Simulation summary

| Crystal | Space group | Theory | Theoretical direct gap Eg^dir [eV] | Theoretical band gap including spin-orbit coupling [eV] | Theoretical lowest direct energy gap with spin–orbit effects [eV] |
|---|---|---|---|---|---|
| WIn₂CeO₈ | Cmmm | HSE | 3.88 | 3.64 | 3.83 |